DFT results

formula & space group & method & unit cell volume (32 atoms) [Å³] & volume per atom [Å³] \\
\hline
Cs2 Sn1 Zn1 & I4$_{1}$/amd, tetragonal & r2SCAN & 1426 & 44.56 \\